Calculated properties

## CaMnSn (P4/nmm), (1 0 0) face, top layer CaMnSn, then CaMnSn, from the bulk band edges
DFT-r2SCAN results
surface ionization energy: 3.63 eV

## La2MgRu (Cmcm)
r2SCAN+rVV10 results
mean Bader basin volume (La): 28.0 Å³
mean Bader basin volume (Mg): 27.1 Å³
mean Bader basin volume (Ru): 33.6 Å³

## BaBe2Si2O7 (Pmn21), K on Ba's site, in the growth that favours it most
r2SCAN with HSE06 band edges results
remark: further charges may be stable
formation energy with Fermi level at valence band top (charge 0): 1.47 eV
formation energy with Fermi level at valence band top (charge -1): 3.10 eV

## Ti5MoC6 (C2/m)
PET-OMat-S (machine-learned potential) results
lowest optical phonon at the zone centre (negative if imaginary): 177.1 cm⁻¹

## FeCoGaSi (F-43m)
DFT-r2SCAN results
volume: 11.0 Å³/atom

## Li3P7 (P2_12_12_1), electrons in the conduction band
r2SCAN + SOC results
Seebeck coefficient at 900 K (doping 1e+18 per cm³): -761 μV/K
Seebeck coefficient at 900 K (doping 1e+19 per cm³): -563 μV/K
Seebeck coefficient at 900 K (doping 1e+20 per cm³): -365 μV/K
Seebeck coefficient at 900 K (doping 1e+21 per cm³): -169 μV/K

## CoCu (R3m)
DFT-PBEsol results
density of states within about 0.4 eV of the Fermi level: 0.854 states/eV per atom
spin polarisation near the Fermi level: -57.82 %
largest spin moment on one atom: 1.637 μB

## Sr2MnWO6 (P2_1/c)
r2SCAN+U results
Curie Weiss temperature: -56 K
experiment: Curie-Weiss temperature -71 K (double perovskite)

## Ba7Fe(BO3)6 (R-3)
DFT-HSE06 results
computed gap of one spin: 3.68 eV

## Sn2Si3Ge5 (R3m)
DFT-PBEsol results
elastic constant C44: 37.68 GPa
Poisson's ratio (Hill average): 0.246
Vickers hardness (empirical estimate): 5.992 GPa
longitudinal speed of sound in a polycrystal: 4.992 km/s
transverse speed of sound in a polycrystal: 2.896 km/s
elastic Debye temperature: 331.6 K

## YBi3Mo2O12 (C2/c)
r2SCAN + SOC results
valence spin splitting: 0.00 meV
valence spin splitting coefficient α: 0.00 eV Å
conduction spin splitting: 0.00 meV
conduction spin splitting coefficient α: 0.00 eV Å

## Na3ScCr2Te6 (C2/m)
r2SCAN+rVV10 results
net magnetic moment: 0.00 μB/atom

## MnFeCoNi (R3m)
MEAM (force field) results
remark: without LO-TO splitting
highest zone-center phonon frequency: 276 cm-1

## PbSiS4 (I-4)
DFT-r2SCAN results
formation energy: -0.44 eV/atom

## Rb2InMoF6 (Fm-3m)
r2SCAN+U results
energy above hull: 78 meV/atom
density: 4.19 g/cm³

## Sr2Ag5Zn5 (Pmmm)
DFT-r2SCAN results
London penetration depth without defects in r2SCAN, with any correction for spin-orbit coupling: 39 nm
coherence length without defects in r2SCAN, with any correction for spin-orbit coupling: 1060 nm
product of λ and the phonons' mean square energy in r2SCAN, with any correction for spin-orbit coupling: 62 meV²
logarithmic mean energy of the phonons that couple in r2SCAN, with any correction for spin-orbit coupling: 9.7 meV

## In4NP2As (Amm2), neutral As vacancy, 32-atom cell, from the pure elements
DFT-HSE06 results
remark: doubtful: it includes the strain energy of another functional's geometry
formation energy: 1.44 eV

## ThMo6Se3S5 (R3)
r2SCAN+rVV10 results
volume: 19.1 Å³/atom

## K3P (P6/mmm)
PET-OMat-S (machine-learned potential) results
formation energy: -0.19 eV/atom

## CaRuRhP2 (I-4m2)
DFT-r2SCAN results
absorption of a small sphere in water (400 to 700 nm): 18 μm²/μm³
absorption of a small sphere in water (700 to 1350 nm): 5.5 μm²/μm³

## In13N8 (R3m)
r2SCAN+rVV10 results
net magnetic moment: 0.00 μB/atom

## CrC3O6 (P-1)
r2SCAN+U+rVV10 results
remark: the magnetic order is undecided
net magnetic moment: 0.00 μB/atom

## hexagonal CdSe(10-10)/trigonal SnS2(0001) stack
r2SCAN+rVV10 results
work of separation: 0.20 J/m²
shortest distance across: 3.29 Å
interface dipole: 0.03 eV

## TaNiAs (Pnma)
r2SCAN+rVV10 results
density: 12.54 g/cm³
energy above competing phases: 26 meV/atom
cohesive energy: 5.88 eV/atom
states at Fermi level: 0.12 per eV per atom